{"compound": "HfTe", "space_group": "Pnma", "method": "DFT (r2SCAN)", "ρ × λ (worst axis) [×10⁻¹⁶ Ω m²]": 59.7}
{"compound": "Cs2TlPu3O12", "space_group": "C2/m", "method": "r²SCAN+U", "distance to the convex hull [meV atom⁻¹]": 44, "density [g/cm³]": 7.12}
{"compound": "TiVC", "space_group": "P4/nmm", "method": "SCAN", "average DOS within approximately ±0.2 eV of the Fermi level [states/eV per atom]": 0.719}
{"compound": "Ca2Ir4Ga3Sn", "space_group": "P-4m2", "method": "DFT (r2SCAN)", "shear modulus of elasticity [GPa]": 31.3, "modulus of elasticity in tension [GPa]": 86.9, "ν": 0.39, "density [g/cm³]": 10.3, "modulus of hydrostatic compression [GPa]": 125, "universal anisotropy factor A_U": 0.35}
{"compound": "Cu2PtGa", "space_group": "F-43m", "method": "DFT (r2SCAN)", "DOS at E_F [per eV per atom]": 0.31}
{"compound": "YScTa2Ge2", "space_group": "P4mm", "method": "DFT (r2SCAN)", "avg. Im ε_inter for λ from 800 to 2500 nm": 20}
{"compound": "Mo3Au5", "space_group": "Pmm2", "method": "r²SCAN-L", "average DOS within approximately ±0.2 eV of the Fermi level [states/eV per atom]": 0.494}
{"compound": "Ce2FeO2S2", "space_group": "C2/m", "method": "DFT (r2SCAN)", "distance to the convex hull [meV atom⁻¹]": 83, "cohesive energy per atom [eV atom⁻¹]": 5.97, "density [g/cm³]": 5.70}
{"compound": "La2Cu4InGa3", "space_group": "P-4m2", "method": "DFT (r2SCAN)", "plasma frequency ω_p [eV]": 4.76, "√⟨v_F²⟩ [×10⁵ m/s]": 5.39, "product of resistivity and mean free path [×10⁻¹⁶ Ω m²]": 12.7, "ω_p,min [eV]": 3.91, "highest plasma frequency ω_p in any direction [eV]": 5.14, "electrical resistivity times electron mean free path (ρ·λ) for transport along the best axis [×10⁻¹⁶ Ω m²]": 10.9}
{"compound": "Y6BiSe5", "space_group": "C2/m", "method": "r²SCAN+rVV10", "CIE 1976 lightness": 53, "CIE a*": 23, "CIELAB b*": -1, "metric chroma C*_ab": 23}
{"compound": "YZnSn2", "space_group": "P4/nmm", "system": "+1% biaxial strain in the (001) plane", "method": "DFT (LDA)", "atomic volume [Å^3/atom]": 22.0}
{"compound": "B4 ZnO", "system": "substitutional S on the O site next to substitutional Cu on the Zn site", "method": "hybrid DFT (HSE06)", "remark": "Cu_Zn–S_O can rearrange into a lower defect", "trap level E_t − E_v (+/2+) [eV]": 0.40, "trap depth E_c − E_t (+/2+) [eV]": 2.14, "trap level E_t − E_v (0/+) [eV]": 0.50, "trap depth E_c − E_t (0/+) [eV]": 2.03}
{"compound": "MgNiMnF6", "space_group": "P-31c", "method": "r²SCAN+U", "V_zz at the Mg nucleus [×10²¹ V/m²]": 0.41, "η of the EFG at Mg": 0.00, "magnitude of the Mg quadrupole coupling constant [MHz]": 1.97, "maximum magnesium nuclear quadrupole resonance (NQR) frequency [MHz]": 0.590, "V_zz at the Ni nucleus [×10²¹ V/m²]": 0.087, "η of the EFG at Ni": 0.00}
{"compound": "ordered Mg0.5Cd0.5SnAs2", "space_group": "I-4", "system": "(001) surface plane, a half-occupied layer of As termination above MgSn, from the bulk band edges", "method": "r²SCAN+rVV10", "VBM depth below vacuum [eV]": 5.26}
{"compound": "Sc2InB2N5", "space_group": "P-1", "method": "N12", "orientationally averaged effective hole mass (harmonic average) [m_e]": 0.846}
{"compound": "YRhIr2B2", "space_group": "Cmmm", "method": "DFT (r2SCAN)", "avg. Bader charge (Y) [e]": 1.79, "avg. Bader charge (Rh) [e]": -0.41, "avg. Bader charge (Ir) [e]": -0.69, "avg. Bader charge (B) [e]": 0.00}
{"compound": "Sr2Au4SnSi3", "space_group": "P-4m2", "method": "DFT (r2SCAN)", "3p orbital population per Si atom (occupied states)": 3.3, "DOS-weighted average of E − E_F over occupied Si 3p states [eV]": -3.31}
{"compound": "W-Ni-Si glass (28 at.% Ni and 14 at.% Si, balance W)", "method": "DFT (r2SCAN)", "remark": "a learned potential made the glass", "density [g/cm³]": 15.0}
{"compound": "Ag2Au8Ga", "space_group": "C2/m", "method": "DFT (r2SCAN)", "small-sphere absorption in water over the 400–700 nm range [μm²/μm³]": 28, "small-sphere absorption in water over the 700–1350 nm range [μm²/μm³]": 1.7}
{"compound": "TlAuVCl6", "space_group": "P1", "method": "r²SCAN+U+rVV10", "electron band mass [m_e]": 7.80}
{"compound": "TiTaC2", "space_group": "R-3m", "system": "(10-14) surface plane", "method": "DFT (r2SCAN)", "WF [eV]": 3.75}
{"compound": "Cs2KAuO2", "space_group": "P42/mnm", "method": "hybrid DFT (HSE06)", "calculated band gap [eV]": 2.71}
{"compound": "Mn5NiPd6", "space_group": "Immm", "method": "DFT (r2SCAN)", "net spin moment [Bohr magnetons per atom]": 0.00}
{"compound": "CoSc7Cl12", "space_group": "R-3", "method": "r²SCAN+SOC", "remark": "The undoped crystal's own electrons and holes change the coefficient by 10 μV/K or more up to 10¹⁹ per cm³ at 300 K, up to 10²¹ at 600 K and up to 10²¹ at 900 K, and the second set's often at heavier doping and lower temperature too. Those values hang on the gap, and on giving electrons and holes the same relaxation time. r2SCAN usually makes a gap too narrow. HSE06 gives these bands a gap of 0.65 eV", "undoped thermopower at 300 K with ∇T along a [μV/K]": 412, "undoped thermopower at 600 K with ∇T along a [μV/K]": 266, "undoped thermopower at 900 K with ∇T along a [μV/K]": 210, "thermoelectric power of the undoped crystal parallel to the c axis at 300 K [μV/K]": 214, "thermoelectric power of the undoped crystal parallel to the c axis at 600 K [μV/K]": 102, "thermoelectric power of the undoped crystal parallel to the c axis at 900 K [μV/K]": 65}